r²SCAN+rVV10 gives cubic BaF2(111) grown on cubic TiC(100) (remark: this method missed its lab check) a film's static dielectric constant along the surface normal of 7.44.
r²SCAN+rVV10 predicts that trigonal SiO2(10-10) grown on W(110) [Im-3m] (remark: this method missed its lab check) has a film's static dielectric constant along the surface normal of 4.59.